BaCaC₂O₆ (P321)
functional: DFT-r2SCAN
highest phonon frequency: 1557 cm-1
highest longitudinal phonon frequency at gamma: 1557 cm-1
mean phonon frequency: 524 cm-1
Debye temperature of the mean phonon frequency: 1005 K
widest phonon gap: 359 cm-1
zero point energy: 97.4 meV/atom